C15 Zn2Zr (Fd-3m, cubic)
functional: DFT-PBEsol
majority-spin plasma energy: 2.5 eV
majority-spin density of states at the Fermi level: 0.14 per eV per atom
majority-spin electron–phonon coupling constant λ: 0.25
electron–phonon transport coupling constant λtr for majority-spin carriers: 0.26
plasma frequency of the minority-spin carriers: 2.9 eV
density of states at the Fermi energy in the minority spin channel: 0.61 per eV per atom

tetragonal potassium hexafluoroantimonate (P42/mcm, tetragonal)
functional: DFT-r2SCAN
volume: 16.6 Å³/atom